Calculated properties

Task: estimate the PBEsol, harmonic result for TmCuO3 (space group R3c).
Answer: ratio of upper to lower edge frequency of the lowest phonon band gap (PBEsol, 1 if no gap) 1.14, PBEsol zero-point energy 58.2 meV atom⁻¹ and vibrational contribution to the entropy at T = 298 K from DFT-PBEsol 110.5 J/(mol K)